DFT results

1. ScMgZnGa (space group F-43m): r2SCAN meta-GGA average Sc Bader charge 1.38 e, average Mg Bader charge 1.57 e, average Zn Bader charge -1.24 e, average Ga Bader charge -1.70 e